Calculated properties

Within r²SCAN+U, VFe3O6 (C2/m) is found to have a net magnetic moment μ of 0.00 Bohr magnetons per atom.

Within DFT-r2SCAN, RePN3 (C2/c) is found to have a net magnetic moment μ of 0.00 Bohr magnetons per atom.

Within DFT-r2SCAN, HfBaP2 (R-3m) is found to have a net magnetic moment μ of 0.00 Bohr magnetons per atom.

Within DFT-r2SCAN, ZrScNaS4 (P2_1/m) is found to have a net magnetic moment μ of 0.00 Bohr magnetons per atom.

NaTlTa2O6 (R-3) was studied in DFT-r2SCAN, where its net magnetic moment μ equals 0.00 Bohr magnetons per atom.

Within r²SCAN+rVV10, AlNdCaO4 (P4/nmm) (remark: 4f moments left out) is found to have a net magnetic moment μ of 0.00 Bohr magnetons per atom.

Within DFT-PBE, PbBa (P2_12_12_1) is found to have a net magnetic moment μ of 0.00 Bohr magnetons per atom.

Within DFT-r2SCAN, IrF3 (R-3c) is found to have a net magnetic moment μ of 0.00 Bohr magnetons per atom.

Within r²SCAN+rVV10, V2In4O7 (P-3m1) is found to have a net magnetic moment μ of 0.00 Bohr magnetons per atom.

Within DFT-PBE, OsW (Pm-3m) is found to have a net magnetic moment μ of 0.00 Bohr magnetons per atom.

Within DFT-PBE, FeHfTaO6 (P42nm) is found to have a net magnetic moment μ of 0.00 Bohr magnetons per atom.

Within DFT-r2SCAN, CoK2H7 (P6_3mc) is found to have a net magnetic moment μ of 0.00 Bohr magnetons per atom.

Within DFT-r2SCAN, Pd2Ba3 (R3m) is found to have a net magnetic moment μ of 0.00 Bohr magnetons per atom.

Within DFT-r2SCAN, BiGa2In3Ba5 (P-6m2) is found to have a net magnetic moment μ of 0.00 Bohr magnetons per atom.

Within DFT-PBE, Mg5AsN2I (P4/mmm) is found to have a net magnetic moment μ of 0.00 Bohr magnetons per atom.

Within DFT-r2SCAN, Sn2Ga2CaNa (P6_3/mmc) is found to have a net magnetic moment μ of 0.00 Bohr magnetons per atom.

Ag2TlNaCl4 (Pmmm) was studied in DFT-r2SCAN, where its net magnetic moment μ equals 0.00 Bohr magnetons per atom.

AgS2 (Cc) was studied in DFT-r2SCAN, where its net magnetic moment μ equals 0.00 Bohr magnetons per atom.

TeOCl2Br2 (P1) was studied in DFT-r2SCAN, where its net magnetic moment μ equals 0.00 Bohr magnetons per atom.

Pt2MnLu2 (C2/c) was studied in DFT-r2SCAN, where its net magnetic moment μ equals 0.00 Bohr magnetons per atom.

Fe2MnO4 (I-42d) was studied in r²SCAN+U, where its net magnetic moment μ equals 0.00 Bohr magnetons per atom. Measurements on Fe2MnO4 (spinel, Fd-3m) find a saturation moment per atom of 0.641 μB (polycrystal, 4.2 K, quenched from 1150 C).

SrLaON (P21/c) was studied in DFT-PBE, where its net magnetic moment μ equals 0.00 Bohr magnetons per atom.

Within DFT-r2SCAN, CuY2Si3 (Imm2) is found to have a net magnetic moment μ of 0.00 Bohr magnetons per atom.

Within DFT-r2SCAN, NaHF5B (P-1) is found to have a net magnetic moment μ of 0.00 Bohr magnetons per atom.

Within DFT-PBE, Au2Cu2Sr3 (Immm) is found to have a net magnetic moment μ of 0.00 Bohr magnetons per atom.

Within DFT-r2SCAN, PaRbCl6 (F-43m) is found to have a net magnetic moment μ of 0.00 Bohr magnetons per atom.

Zr3Sc2S7 (C2/m) was studied in DFT-r2SCAN, where its net magnetic moment μ equals 0.00 Bohr magnetons per atom.

TiSrLi2O4 (I-42m) was studied in DFT-r2SCAN, where its net magnetic moment μ equals 0.00 Bohr magnetons per atom.

La2YMn3P3O3 (Cmme) was studied in DFT-r2SCAN, where its net magnetic moment μ equals 0.00 Bohr magnetons per atom.

Within r²SCAN+U, V5Cr7O24 (P1) is found to have a net magnetic moment μ of 0.53 Bohr magnetons per atom.

Within DFT-r2SCAN, V2TcSi (Ama2) is found to have a net magnetic moment μ of 0.00 Bohr magnetons per atom.

CuCs5N2 (Cmcm) was studied in r²SCAN+rVV10, where its net magnetic moment μ equals 0.00 Bohr magnetons per atom.